Calculated properties

Task: estimate the r2SCAN+rVV10 shifted to the HSE06 gap result for monoclinic Br12 Ca5 Mg1 (No. 12).
Answer: refractive index at 589 nm (perpendicular to the ab plane) 1.80, refractive index at 589 nm (along a) 1.83 and refractive index at 589 nm (along b) 1.83

Task: estimate the r2SCAN+rVV10 result for rhombohedral Hg1 S1 Se1 Zn1 (No. 160).
Answer: field gradient Vzz (Zn) -1.48 ×10²¹ V/m², field gradient's asymmetry (Zn) 0.00, quadrupole coupling size (Zn) 4.37 MHz, highest NQR line (Zn) 1.31 MHz, field gradient Vzz (Se) 6.00 ×10²¹ V/m² and field gradient's asymmetry (Se) 0.00

Q: What does r2SCAN meta-GGA give for Sr2BiZrO6 (P21/c)?
A: The reflectance (450 nm) is 9 %, the reflectance (550 nm) is 25 %, the reflectance (633 nm) is 16 % and the reflectance (650 nm) is 15 %.

Q: What does r2SCAN meta-GGA give for orthorhombic Ge1 Ta6 W5 (No. 71)?
A: The states at Fermi level with spin-orbit coupling is 0.55 per eV per atom.

Q: What does r2SCAN with spin–orbit coupling give for AuSbO3 (C2/m) (remark: The undoped crystal's own electrons and holes change the coefficient by 10 μV/K or more up to 10²⁰ per cm³ at 300 K, up to 10²⁰ at 600 K and up to 10²¹ at 900 K, and the second set's often at heavier doping and lower temperature too. Those values, of which some even have their sign reversed, hang on the overlap, and on giving electrons and holes the same relaxation time. r2SCAN can close a real gap. HSE06 gives these bands a gap of 0.44 eV)?
A: The undoped conductivity over relaxation time (300 K) is 3.8 ×10¹⁸ per Ω m s, the undoped conductivity over relaxation time (600 K) is 7.2 ×10¹⁸ per Ω m s and the undoped conductivity over relaxation time (900 K) is 11 ×10¹⁸ per Ω m s.

Task: estimate the r2SCAN meta-GGA result for tetragonal Ca1 Ir1 Ta1 (No. 129).
Answer: quadrupole coupling size (Ta) 1242 MHz and highest NQR line (Ta) 266 MHz

Task: estimate the r2SCAN+U result for orthorhombic Ca1 Co2 O4 (No. 62).
Answer: highest polar longitudinal frequency 704 cm-1

Q: What does r2SCAN+rVV10 give for AuGa2Se4 (P-42m)?
A: The resistivity times mean free path along worst axis is 78.9 ×10⁻¹⁶ Ω m².